First-principles data

* NVW (No. 129): r²SCAN imaginary part of the interband dielectric function at 3 eV 21, imaginary part of the interband dielectric function at 5 eV 16
* Sr2EuCu2GaO7 (Ima2), at 600 K: r²SCAN κ_ph ∥ a 1.5 W/(m·K), LTC along the b-axis 2.0 W/(m·K), lattice part of the thermal conductivity along c 2.3 W/(m·K)
* LaPtY2 (No. 63): r²SCAN E_f -0.69 eV atom⁻¹
* Cl8H2KRh (No. 2): r2SCAN+rVV10 electron DOS effective mass 4.3 m_0, effective density of states at the conduction band edge at 300 K 2.2e+20 per cm³, CB1–CB2 separation within the CBM spin channel 0.04 eV, effective mass of holes 9.9 m_0, hole density-of-states effective mass 10 m_0, effective density of states in the valence band at 300 K 8.3e+20 per cm³
* SSe2Zn3 (No. 156): GGA-PBEsol min. optical phonon freq. at Γ (imag. as negative) 33.64 cm-1, average lattice thermal conductivity at 300 K 13.63 W/(m·K), κ_L perpendicular to c at 300 K 14.94 W/(m·K), direction-averaged lattice contribution to the thermal conductivity at 300 K with every element isotopically pure 14.18 W/(m·K)
* ILa2O4Yb (No. 123), +3% equibiaxial strain in (001): r²SCAN average volume per atom 20.2 Å³/atom
* Cr15NiO24 (No. 146): r2SCAN+U Ni 3d contribution to N(E_F) in states per eV per Ni atom 0.77, Cr 3d contribution to N(E_F) in states per eV per Cr atom 0.31, O 2p contribution to N(E_F) in states per eV per O atom 0.19
* In2Te4V (No. 164): r2SCAN+rVV10 critical temperature for antiferromagnetic order 49 K, T_ord (mean field) 149 K, Curie–Weiss temperature 149 K, magnon bandwidth 42 meV
* lithium tantalate (LiTaO3) (No. 2): r²SCAN constant-volume specific heat (Cv, 298 K) 0.391 kJ/(kg K)
* PdS4Sc6 (No. 63): r²SCAN Pd 4d contribution to N(E_F) in states per eV per Pd atom 0.15, Sc 3d contribution to N(E_F) in states per eV per Sc atom 0.70, S 3p contribution to N(E_F) in states per eV per S atom 0.062
* AuGaSn (No. 36): HSE calculated E_g 0.00 eV
* β-CuCNS (R3m): HSE03 calculated E_g 3.31 eV [experiment: optical gap = 3.6 eV (β, p-type, absorption edge at 345 nm, diffuse reflectance)]